| Formula | Space group | System | Functional | Remark | Result | experiment |
|---|---|---|---|---|---|---|
| Na₃Ca₃AlP₄ | P6₃mc, #186 | - | r²SCAN | signs depend on the cell's orientation | electrooptic constant r33 -2.41 pm/V; electrooptic constant r13 2.21 pm/V; electrooptic constant r51 1.95 pm/V | - |
| Hf₄FeSi | P4/mcc, #124 | - | r²SCAN | - | magnetization M 0.1 μ_B/atom | - |
| Sr₅Ag₂In | I4/mcm, #140 | - | r²SCAN | - | electric field gradient (EFG) Vzz at silver nuclei -5.34 ×10²¹ V/m²; EFG asymmetry parameter η at the Ag site 0.68 | - |
| CoCuAl | I4mm, #107 | -3.6% [110] uniaxial strain | BEEF-vdW | - | calculated VBM–CBM gap 0.0 eV | - |
| WH (tungsten monohydride) | P6₃/mmc, #194 | under biaxial strain of -4.5% in the (0001) plane | HSE | - | lowest optical phonon frequency at Γ (imaginary shown as negative) 154.9 cm-1 | - |
| Sr2MnMoO6 | C2/c | - | r²SCAN+U | - | valence-band separation Ev1 − Ev2 within the VBM spin channel 0.00 eV | - |
| BaY₂NiO₅(110) | Immm, #71 | - | r²SCAN+U | - | surface energy σ 1.1 J/m² | - |
| Tl₉GaTi₃O₁₂ | P1, #1 | - | HSEsol | - | calculated SOC-corrected band gap 2.10 eV; mass density 7.92 g cm⁻³; E_compound − E_competing phases 18 meV per atom | - |
| ordered AgInSe₁.₅S₀.₅ | C2, #5 | - | r²SCAN+rVV10 | - | calculated VBM–CBM gap 0.6 eV | - |
| ordered BeSn₀.₅Ge₀.₅As₂ | I4̄, #82 | 119Sn nuclear gamma resonance (NGR) spectrum | r²SCAN | - | Sn Mössbauer isomer shift with respect to CaSnO₃ or SnO₂ 1.78 mm/s; quadrupole splitting ΔEQ of Sn -0.01 mm/s; electric field gradient (EFG) Vzz at tin nuclei 0.073 ×10²¹ V/m²; EFG asymmetry parameter η at the Sn site 0.00 | - |
| BSeF | P3m1, #156 | - | r²SCAN+rVV10 | - | avg. on-site spring constant k of B 341 N/m; avg. on-site spring constant k of Se 221 N/m; avg. on-site spring constant k of F 234 N/m | - |
| YAlI₆ | P1̄, #2 | - | r²SCAN+rVV10 | - | rigidity modulus 8 GPa; modulus of elasticity in tension 19 GPa | - |
| SrZrPd₂Sb₂ | P3̄m1, #164 | - | r²SCAN | - | electric field gradient (EFG) Vzz at strontium nuclei -1.02 ×10²¹ V/m²; EFG asymmetry parameter η at the Sr site 0.00; magnitude of the Sr quadrupole coupling constant 7.51 MHz; max. NQR freq. (Sr) 1.25 MHz; electric field gradient (EFG) Vzz at zirconium nuclei 5.62 ×10²¹ V/m²; EFG asymmetry parameter η at the Zr site 0.00 | - |
| Mg3SbN | Pm-3m | at 300 K | r²SCAN | - | third-order force as a percentage of the second-order force for classical thermal displacements 14; percent of heat-carrying phonon scattering due to four-phonon processes 10; percentage of κ_lat carried by phonon coherences 3 | - |
| BaIrGe₃(101) | I4mm, #107 | - | r²SCAN | - | surface energy σ 0.9 J/m² | - |
| AgAu₆Al | P4/mmm, #123 | - | r²SCAN | metallic, and in good metals electrons carry most of the heat | bulk modulus divided by modulus of rigidity 8.56; P-wave velocity VP 3.24 km/s; speed of sound (transverse waves) 1.03 km/s; Debye velocity 1.17 km/s; θD 136 K; κph,min 0.44 W/(m K) | - |
| Zr₂MoCu | P4/mmm, #123 | - | MACE-MPA-0 (machine-learned potential) | - | lowest optical phonon frequency at Γ (imaginary shown as negative) 80.00 cm-1 | - |
| cubic TaC(100) on a rhombohedral NaScO₂(101̄4) substrate | - | - | r²SCAN+rVV10 with HSE06 band edges | this method failed a lab check: a barrier's change between two metals on one substrate | n-type barrier height 1.37 eV; p-type barrier height 4.42 eV | - |
| trigonal SrZn₂P₂(0001) with an orthorhombic NiGe(101) overlayer | - | - | r²SCAN+rVV10 | - | minimum interfacial distance 2.37 angstrom; interface dipole potential 0.58 eV | - |
| K2NiF4-type Ca2GeO4 | I4/mmm | holes | HSE06 with spin–orbit coupling | - | Seebeck coefficient (1e+18 cm⁻³ doping, 600 K) 715 uV/K; Seebeck coefficient (1e+19 cm⁻³ doping, 600 K) 517 uV/K; Seebeck coefficient (1e+20 cm⁻³ doping, 600 K) 321 uV/K; Seebeck coefficient (1e+21 cm⁻³ doping, 600 K) 142 uV/K | - |
| SrFe2I8 | C2/m | - | r²SCAN+U+rVV10 | - | hull distance 89 meV per atom; mass density 4.29 g cm⁻³; SOC-corrected formation energy -0.666 eV/atom | - |
| CdGeₓSi₁₋ₓP₂ (x = 0.625) | I4̄2d, #122 | randomly mixed alloy | r²SCAN | - | volume 22 Å3/atom | - |
| double perovskite strontium magnesium molybdate | I4/m, #87 | Mg on the Sr site | r²SCAN with HSE06 band edges | - | (+2/0) defect level below the bottom of the conduction band 2.49 eV | - |
| RhGeTe | Pbca, #61 | Br atom occupying a Te lattice site, at the defect's most favorable μ limit | r²SCAN with HSE06 band edges | further charges may be stable | ΔHf (EF = E_VBM + Eg/2) 0.89 eV | - |
| MnF₂ (manganese(II) fluoride) | Pa3̄, #205 | - | r²SCAN+U+rVV10 | - | mass density 4.33 g cm⁻³; E_compound − E_competing phases -211 meV per atom | MnF2 (rutile, P42/mnm): density = 3.926 g/cm³ (293 K, bulk density) |
| Sr2CaSnSe4 | P2/m | - | r²SCAN+rVV10 | - | occupation n_5s per Sn atom 1.9; occupied Sn 5s band centre relative to the VBM -5.24 eV; occupation n_5p per Sn atom 1.7; occupation n_4p per Se atom 5.2; occupied Se 4p band centre relative to the VBM -2.18 eV | - |
| CaPt₃In₂ | P6/mmm, #191 | - | r²SCAN | - | σ_abs/V for a small spherical nanoparticle in water at λ = 400–700 nm 26 μm²/μm³; σ_abs/V for a small spherical nanoparticle in water at λ = 700–1350 nm 4.0 μm²/μm³ | - |
| CaBi₃O₆ | R3̄, #148 | conduction-band electrons | HSE06 with spin–orbit coupling | - | Seebeck coefficient (1e+18 cm⁻³ doping, 600 K) 15 uV/K; Seebeck coefficient (1e+19 cm⁻³ doping, 600 K) 15 uV/K; Seebeck coefficient (1e+20 cm⁻³ doping, 600 K) 15 uV/K; Seebeck coefficient (1e+21 cm⁻³ doping, 600 K) 23 uV/K | - |
| hexagonal thulium trihydride | P3̄c1, #165 | - | r²SCAN | - | Tm 5d contribution to N(EF) in states per eV per Tm atom 0.016; H 1s contribution to N(EF) in states per eV per H atom 0.004 | - |
| ScMgRhSn | F4̄3m, #216 | - | r²SCAN | - | occupation n_5p per Sn atom 3.5; occupied Sn 5p band centre relative to the VBM -3.39 eV | - |
| Bi₃SiS₆ | Cmc2₁, #36 | - | r²SCAN+rVV10 | - | volume 25 Å3/atom | - |
| ordered Sc₀.₂₅Ga₀.₇₅N | Cm, #8 | Sc vacancy defect | r²SCAN with HSE06 band edges | further charges may be stable | luminescence band width at 300 K for capture of a hole by the defect with charge -1 0.34 eV | - |